Simulation summary

With r2SCAN+rVV10, we obtain for YTeO$_6$N [No. 64] a phonon cut-off frequency ν$_{max}$ of 1562 cm^-1, a highest LO phonon frequency at Γ of 1562 cm^-1, a DOS-weighted average phonon frequency ω$_{av}$ of 449 cm^-1, a Debye temperature from the mean phonon frequency of 861 K, a max. phononic bandgap width of 241 cm^-1 and a zero-point energy (ZPE) of 83.4 meV per atom.
Calculations on BaInAlTe4 [P4/nbm] with r2SCAN+rVV10 yield a phonon cut-off frequency ν$_{max}$ of 329 cm^-1, a highest LO phonon frequency at Γ of 329 cm^-1, a DOS-weighted average phonon frequency ω$_{av}$ of 121 cm^-1, a Debye temperature from the mean phonon frequency of 233 K, a max. phononic bandgap width of 86 cm^-1 and a zero-point energy (ZPE) of 22.6 meV per atom.
With r2SCAN+rVV10, we obtain for Mg$_5$CaSb$_4$ [No. 164] a phonon cut-off frequency ν$_{max}$ of 300 cm^-1, a highest LO phonon frequency at Γ of 268 cm^-1, a DOS-weighted average phonon frequency ω$_{av}$ of 157 cm^-1, a Debye temperature from the mean phonon frequency of 302 K, a max. phononic bandgap width of 0 cm^-1 and a zero-point energy (ZPE) of 29.3 meV per atom.
Calculations on BeCdSe$_2$ [No. 33] with r²SCAN yield a phonon cut-off frequency ν$_{max}$ of 517 cm^-1, a highest LO phonon frequency at Γ of 517 cm^-1, a DOS-weighted average phonon frequency ω$_{av}$ of 214 cm^-1, a Debye temperature from the mean phonon frequency of 411 K, a max. phononic bandgap width of 207 cm^-1 and a zero-point energy (ZPE) of 39.8 meV per atom.
Calculations on CoSiB$_2$O$_6$ [No. 148] with r2SCAN+U yield a phonon cut-off frequency ν$_{max}$ of 1426 cm^-1, a highest LO phonon frequency at Γ of 1426 cm^-1, a DOS-weighted average phonon frequency ω$_{av}$ of 603 cm^-1, a Debye temperature from the mean phonon frequency of 1156 K, a max. phononic bandgap width of 249 cm^-1 and a zero-point energy (ZPE) of 112.1 meV per atom.
With r²SCAN, we obtain for spinel manganese thiochromite a phonon cut-off frequency ν$_{max}$ of 382 cm^-1, a highest LO phonon frequency at Γ of 378 cm^-1, a DOS-weighted average phonon frequency ω$_{av}$ of 245 cm^-1, a Debye temperature from the mean phonon frequency of 471 K, a max. phononic bandgap width of 0 cm^-1 and a zero-point energy (ZPE) of 45.7 meV per atom.
With r2SCAN+U, we obtain for MnCrV4O12 [P1] (remark: may be too low, without LO-TO splitting) a phonon cut-off frequency ν$_{max}$ of 965 cm^-1.
With r²SCAN, we obtain for barium iridium trioxide (BaIrO$_3$) [No. 15] (remark: may be too low, without LO-TO splitting) a phonon cut-off frequency ν$_{max}$ of 629 cm^-1.
Calculations on Cu$_4$Zr$_3$Ge$_2$ [No. 189] with r²SCAN yield a phonon cut-off frequency ν$_{max}$ of 267 cm^-1, a DOS-weighted average phonon frequency ω$_{av}$ of 170 cm^-1, a Debye temperature from the mean phonon frequency of 326 K, a max. phononic bandgap width of 0 cm^-1, a zero-point energy (ZPE) of 31.6 meV per atom and an isochoric specific heat capacity (298 K) of 0.314 J g⁻¹ K⁻¹.
Calculations on NdFe₃(BO₃)₄ [R32] with r2SCAN+U yield a phonon cut-off frequency ν$_{max}$ of 1409 cm^-1, a highest LO phonon frequency at Γ of 1401 cm^-1, a DOS-weighted average phonon frequency ω$_{av}$ of 523 cm^-1, a Debye temperature from the mean phonon frequency of 1003 K, a max. phononic bandgap width of 197 cm^-1 and a zero-point energy (ZPE) of 97.2 meV per atom.
Calculations on Yb4OCl6 [P63mc] with r²SCAN yield a phonon cut-off frequency ν$_{max}$ of 432 cm^-1, a highest LO phonon frequency at Γ of 432 cm^-1, a DOS-weighted average phonon frequency ω$_{av}$ of 154 cm^-1, a Debye temperature from the mean phonon frequency of 295 K, a max. phononic bandgap width of 165 cm^-1 and a zero-point energy (ZPE) of 28.6 meV per atom.
With r²SCAN, we obtain for lithium indium pyrophosphate (LiInP$_2$O$_7$) [No. 4] a phonon cut-off frequency ν$_{max}$ of 1247 cm^-1, a highest LO phonon frequency at Γ of 1247 cm^-1, a DOS-weighted average phonon frequency ω$_{av}$ of 498 cm^-1, a Debye temperature from the mean phonon frequency of 955 K, a max. phononic bandgap width of 168 cm^-1 and a zero-point energy (ZPE) of 92.6 meV per atom.